At the revPBE+D3 level, Ti3GeC2 MAX phase shows a unit-cell volume of 141.0 Å³ and a number of formula units Z of 2.
At the DFT (r2SCAN) level, Nb5Te [Cmmm] shows a unit cell volume (12 atoms) of 222.0 Å³ and a volume per atom of 18.50 Å³.
According to DFT (r2SCAN), TaNbO5 [#12] has a unit-cell volume (28 atoms) of 386.6 Å³.
According to DFT (r2SCAN), HgTiTe2 [#164] has a unit-cell volume of 122.5 Å³ and a number of formula units Z of 1.
At the DFT-PBEsol level, Ca2La4Pd5Pt [#139] shows a unit cell volume (24 atoms) of 549.1 Å³.
At the DFT (r2SCAN) level, monoclinic lanthanum phosphate shows a unit cell volume (24 atoms) of 308.6 Å³ and a volume per atom of 12.86 Å³.
At the r2SCAN+rVV10 level, Sr3P2H4 [#166] shows a cell volume V (hexagonal axes) of 532.4 Å³ and a number of formula units Z of 3.
At the MACE-MPA-0 (machine-learned potential) level, B2 NiGa [Pm-3m] shows a unit cell volume of 24.84 Å³, a number of formula units Z of 1 and a volume per atom of 12.42 Å³.
At the DFT-PBEsol level, Sn2BiTaO6 [#225] shows a volume of the unit cell of 609.8 Å³, a number of atoms in the cell of 40 and a volume per atom of 15.24 Å³.
According to DFT (r2SCAN), Mg3Be2Mo2N6 [#164] has a conventional cell volume of 114.9 Å³ and a number of atoms in the cell of 13.
At the DFT (r2SCAN) level, TiIrRh2 [#123] shows a unit cell volume (Z = 1) of 56.44 Å³.
According to WC, Ca4S3Se [#123] has a unit cell volume of 185.4 Å³ and a number of formula units Z of 1.
According to r2SCAN+rVV10, Rb2HgHCl5 [#36] has a unit-cell volume of 979.9 Å³, a number of formula units Z of 4 and a volume per atom of 27.22 Å³.
At the DFT-PBEsol level, Nb3CAs [#63] shows a cell volume V (20 atoms) of 290.1 Å³.
According to hybrid DFT (HSE06), beta-magnesium molybdate has a volume of the conventional unit cell of 645.6 Å³ and a number of formula units Z of 8.
According to DFT-PBEsol, Sr5Ga5Si [#187] has a unit cell volume of 283.3 Å³, a number of formula units Z of 1 and a volume per atom of 25.75 Å³.
At the WC level, HfTiMo2 [#123] shows a unit cell volume of 66.48 Å³ and a number of formula units Z of 1.
At the DFT (r2SCAN) level, CoSc2O [#166] shows a unit cell volume (hexagonal axes, Z = 3) of 162.6 Å³ and a volume per atom of 13.55 Å³.
At the PET-MAD-S 1.6 (machine-learned potential) level, GaAl5Sb6 [Pmm2] shows a volume of the unit cell (12 atoms) of 353.5 Å³.
At the DFT (r2SCAN) level, AgGe23O47 [#6] shows a cell volume V (Z = 1) of 678.8 Å³.
According to r2SCAN+rVV10, Al4Cr5Se12 [#10] has a conventional cell volume (21 atoms) of 467.5 Å³.
At the DFT-PBEsol level, CoPd3 [#139] shows a conventional cell volume of 109.7 Å³ and a number of atoms in the cell of 8.
At the MACE-MPA-0 (machine-learned potential) level, gadolinium fluoride [#194] shows a cell volume V (Z = 2) of 99.52 Å³ and a volume per atom of 12.44 Å³.
At the r2SCAN+rVV10 level, (C6H8N2)(C6Br2F4) [P-1] shows a cell volume V (Z = 1) of 322.6 Å³.